1. Zr6PtIn2 (space group P-62m): DFT-r2SCAN ΔH_f -0.50 eV atom⁻¹
2. NaLi2MoO4 (space group I-42m): DFT-r2SCAN ΔH_f -2.16 eV atom⁻¹
3. CoNiAs (space group P-62m): DFT-HSE06 ΔH_f -0.05 eV atom⁻¹
4. C4H6CuN6S2 (space group P21/c): r²SCAN+rVV10 ΔH_f 0.01 eV atom⁻¹
5. Ba2CoB6O12 (space group R-3): r²SCAN+U ΔH_f -2.76 eV atom⁻¹
6. Cd8GeSi8Sb14O (space group C2), no spin: HSEsol ΔH_f -0.03 eV atom⁻¹
7. RbFeMo2O8 (space group P-3m1): r²SCAN+U ΔH_f -1.98 eV atom⁻¹
8. MgSnP2 (space group P4_12_12): DFT-r2SCAN ΔH_f -0.35 eV atom⁻¹
9. Cs2SbF5 (space group Cmcm): DFT-r2SCAN ΔH_f -2.84 eV atom⁻¹
10. CaLa2Mg3 (space group P4/mmm): DFT-r2SCAN ΔH_f -0.11 eV atom⁻¹
11. AgSeO4 (space group P2_1/c): r²SCAN+rVV10 ΔH_f -0.47 eV atom⁻¹
12. Sr4Ag3Ga (space group Pmm2): DFT-r2SCAN ΔH_f -0.31 eV atom⁻¹